When monoclinic LaCuSe₂ (space group P2/m) is calculated with r2SCAN+rVV10 shifted to the HSE06 gap, the refractive index at long wavelengths is 2.80, the electronic permittivity is 7.85, the refractive index at 589 nm is 3.33, the birefringence at long wavelengths is 0.063, the birefringence at 589 nm is 0.323 and the onset of direct absorption at 1 per μm is 2.07 eV.

We ran optPBE-vdW on trigonal thallium(I) selenide (space group P3̄m1) and found that its volume is 35.0 Å³ per atom.

We ran DD-r2SCANH on tetragonal BeMg₄Se₅ (space group I4̄) and found that its computed band gap is 4.51 eV.

We ran r2SCAN+U on monoclinic Rb₂NiAuO₄ (space group Cm) and found that its largest spin moment within a sphere is 0.84 μB.

We ran r2SCAN+rVV10 on amorphous 67.5TiO₂·25Nb₂O₅·7.5HfO₂ (remark: a learned potential made the glass; this method failed its lab check; its conductivities tend to be low) and found that its Allen-Feldman thermal conductivity (100 K) is 0.469 W/(m K), its Allen-Feldman thermal conductivity (150 K) is 0.667 W/(m K), its Allen-Feldman thermal conductivity (200 K) is 0.811 W/(m K), its Allen-Feldman thermal conductivity (250 K) is 0.914 W/(m K), its Allen-Feldman thermal conductivity (400 K) is 1.08 W/(m K) and its Allen-Feldman thermal conductivity (500 K) is 1.14 W/(m K).

We ran r2SCAN+rVV10 on monoclinic CaGd₂Te₄ (space group P2/m) and found that its distance to the next valence band of its spin is 0.00 eV.

We ran HSE06 on O substituting for N (ON) in chalcopyrite-type CuPN₂ and found that its transition level above valence band (+1/-1) is 2.10 eV and its transition level below conduction band (+1/-1) is 1.19 eV.

We ran r2SCAN on B20 rhodium silicide (space group P2₁3) and found that its interband ε2 (3 eV) is 17 and its interband ε2 (5 eV) is 13.

When orthorhombic Li₂SrUCl₈ (space group Cmmm) is calculated with r2SCAN+U, the formation energy is -2.22 eV per atom.

We ran r2SCAN on monoclinic AgCuF₃ (space group C2/m) and found that its volume is 12.8 Å³ per atom.

We ran SevenNet-0 (machine-learned potential) on B2 W₀.₅Mo₀.₅ (+2% biaxial strain in the (001) plane) (remark: without LO-TO splitting) and found that its highest zone-center phonon frequency is 97 cm⁻¹.

When B substituting for Al (BAl) in a-Al₂₈.₅₇Mg₁₄.₂₉O₅₇.₁₄ (at.%) (mean over sites, Fermi level at the valence band's top, against α-rhombohedral B and fcc Al) is calculated with r2SCAN (remark: the same calculation in HSE06 failed its lab check; a learned potential made the glass), the formation energy (charge +1) is 2.06 eV, the formation energy (charge 0) is 2.04 eV and the formation energy (charge -1) is 6.59 eV.